Simulation summary

With PBEsol, we obtain for Cr3PtAu4 (Cmmm, No. 65) (remark: not the ground state; doubtful: it relaxed to a cell whose proportions differ from the given one's by over 8%) a net moment of 11.89 μB/formula unit.

With r2SCAN+U, we obtain for Rb2FeO3 (Fmmm, No. 69) a net moment of 0.00 μB/formula unit.

Calculations on Y6RhSb2 (P-62m) with r2SCAN+rVV10 yield a net moment of 3.50 μB/formula unit.

With LDA, we obtain for Ba3N (P63/mcm, No. 193) a net moment of 0.00 μB/formula unit.

With PBE, we obtain for Ca3Ni6B2 (R-3m) a net moment of 0.00 μB/formula unit.

With r2SCAN, we obtain for Ti2InC (P63/mmc, No. 194) a net moment of 0.00 μB/formula unit.

Calculations on KCa3N12 (P6/mmm, No. 191) with PBEsol yield a net moment of 0.00 μB/formula unit.

Calculations on LaSi2 (P42/mmc) with r2SCAN yield a net moment of 0.00 μB/formula unit.